r²SCAN run on hexagonal CaLa2Au6 [P6/mmm] finished: interband ε2 (3 eV) = 5.3, interband ε2 (5 eV) = 6.2
r²SCAN run on YScIr4 [F-43m] finished: interband ε2 (0.5 eV) = 78, interband ε2 (0.75 eV) = 78, interband ε2 (1 eV) = 66, interband ε2 (1.25 eV) = 49, interband ε2 (1.5 eV) = 39, interband ε2 (2 eV) = 51